{"compound": "HgBiO2", "space_group": "P63/mmc", "method": "SevenNet-l3i5 (machine-learned potential)", "volume of the unit cell [Å³]": 162.4, "number of atoms in the cell": 8}
{"compound": "TiNaRb2OF5", "space_group": "I4mm, no. 107", "method": "AM05", "volume of the unit cell [Å³]": 316.2, "number of atoms in the cell": 20}
{"compound": "Cd3Mg3Se5Te", "space_group": "P3m1, no. 156", "method": "PBEsol", "volume of the unit cell [Å³]": 337.2, "number of atoms in the cell": 12}
{"compound": "Sn3AlZn4Ba2", "space_group": "P-4m2, no. 115", "method": "r2SCAN", "volume of the unit cell [Å³]": 246.5, "number of formula units Z": 1}
{"compound": "CaMgAsI", "space_group": "Pmm2", "method": "PBEsol", "volume of the unit cell [Å³]": 143.1, "number of formula units Z": 1, "volume per atom [Å³]": 35.78}
{"compound": "LaCa2N2", "space_group": "R-3m, no. 166", "method": "r2SCAN+rVV10", "volume of the unit cell (hexagonal axes, 15 atoms) [Å³]": 330.6}
{"compound": "Al4Ni2HfY", "space_group": "Amm2, no. 38", "method": "r2SCAN", "volume of the unit cell [Å³]": 261.4, "number of formula units Z": 2, "volume per atom [Å³]": 16.34}
{"compound": "Co2NiAl", "space_group": "I4/mmm", "method": "PBE", "volume of the unit cell (8 atoms) [Å³]": 91.22, "volume per atom [Å³]": 11.40}
{"compound": "Al6MoTi", "space_group": "C2/m, no. 12", "method": "PBE", "volume of the unit cell [Å³]": 247.4, "number of formula units Z": 2, "volume per atom [Å³]": 15.47}
{"compound": "Lu4CuIn3", "space_group": "P4/mmm", "method": "r2SCAN", "volume of the unit cell (8 atoms) [Å³]": 186.6, "volume per atom [Å³]": 23.33}
{"compound": "ZnMgSe2", "space_group": "I-42d, no. 122", "method": "r2SCAN", "volume of the unit cell [Å³]": 391.0, "number of formula units Z": 4}
{"compound": "SnSi3Ge4", "space_group": "P-43m, no. 215", "method": "PET-OMat-S (machine-learned potential)", "volume of the unit cell [Å³]": 189.8, "number of formula units Z": 1}